DFT results

According to r²SCAN+rVV10 with HSE06 band edges, arsenic on the indium site (AsIn) in luzonite-type In$_{3}$GaAs$_{4}$ (P$\bar{4}$3m, cubic) (remark: further charges may be stable) has a ZPL position for hole capture by a center of charge +1 of 0.32 eV, a Franck–Condon shift for hole capture at charge +1 of 0.14 eV, a mean phonon energy ħω for hole capture at q = +1 of 21 meV, a S (Huang–Rhys, lower bound) for h⁺ capture at q = +1 of 6.5 and a classical hole capture barrier from the configuration coordinate diagram (initial charge +1) of 0.06 eV. According to r²SCAN with HSE06 band edges, a silicon vacancy (VSi) in beta-silicon nitride has an E$_{ZPL}$ (electron capture, initial charge -3) of 2.18 eV, a lattice relaxation energy for electron capture by the -3 charge state of 0.80 eV, an avg. phonon energy (e⁻ capture at q = -3) of 96 meV, a lower-bound estimate of the Huang–Rhys parameter S for electron trapping in charge state -3 of 8.3, a classical activation energy for non-radiative electron capture by a centre of charge -3 of 0.59 eV and a photoluminescence peak energy for radiative recombination of a conduction-band electron with the defect in charge state -3 of 1.38 eV.